DFT results

Q: What does r²SCAN+rVV10 give for the NbC (100)/1L SnS2 contact (remark: the sheet didn't stay whole)?
A: The W_ad (unrelaxed) is 1.179 J m⁻², the monolayer–substrate separation is 2.651 Å, the contact work function is 3.730 eV and the vacuum-level shift ΔE_vac upon sheet adsorption is 1.292 eV.

Task: estimate the r²SCAN + spin-orbit coupling result for trigonal Sr3TeSe2 [P-3m1].
Answer: undoped Seebeck coefficient α at 900 K (scattering rate ∝ DOS) -437 uV/K

Task: estimate the r²SCAN with HSE06 band edges result for Zn on Sc's site in FrSc(SeO4)2 [P-3] (remark: further charges may be stable).
Answer: trap level E_t − E_v (0/1-) 1.89 eV and trap depth E_c − E_t (0/1-) 4.32 eV

Q: What does r2SCAN give for hexagonal ZnTi6N4 [P6_3/mmc]?
A: The formation energy from the elements is -1.49 eV/atom.

Task: estimate the r2SCAN result for the (100) surface of PdNiP [P4/nmm] (7.1 Å film).
Answer: near-Fermi-level density of states (DOS, window half-width ≈ 0.2 eV) 0.476 states/eV per atom

Q: What does HSE06 give for Y7CoSe5 [Cmc21]?
A: The calculated electronic band gap is 0.00 eV.

Q: What does r2SCAN give for the titanium–vacancy complex (Ti(Hf)–V(Hf)) in tetragonal HfSiO4 [I4_1/amd] (remark: Ti_Hf–v_Hf(-4) may not be converged; v_Hf(-4) may not be converged)?
A: The pairing energy for Ti(Hf)^× + V(Hf)′′′′ ⇌ (Ti(Hf)–V(Hf))′′′′ (isolated defects minus complex) is 0.49 eV.

Task: estimate the HSE06 result for YAu5 [F-43m].
Answer: lowest optical phonon frequency at Γ (imaginary shown as negative) 17.74 cm⁻¹

Q: What does r2SCAN give for tetragonal NiAgAu [P4/nmm]?
A: The real part ε_1 of the complex permittivity for 633 nm light is -13 and the imaginary part of the dielectric constant at a wavelength of 633 nm is 13.

Task: estimate the HSE06 result for monoclinic CsMnUS4 [P2_1/m].
Answer: calculated spin-resolved band gap (one channel) 3.31 eV

Task: estimate the SCAN result for orthorhombic BaSr5Si2O10 [Fmm2] (-3.6% biaxial strain in the (001) plane).
Answer: calculated lowest direct band-gap energy E_dir 4.282 eV

Task: estimate the r2SCAN result for hexagonal Y2SnN [P6_3/mmc].
Answer: CIE L* 77, CIELAB a* 1, b* coordinate in CIELAB colour space -2 and CIELAB chroma 2